crystal, symmetry, theory, result
Se1 Si1 Th1, I4/mmm, r2SCAN meta-GGA, cell volume V (Z = 4) 284.1 Å³; volume per atom 23.68 Å³
Ca2 O6 Sn1 Zr1, Fm-3m, DFT (PBE), cell volume V (40 atoms) 550.4 Å³; volume per atom 13.76 Å³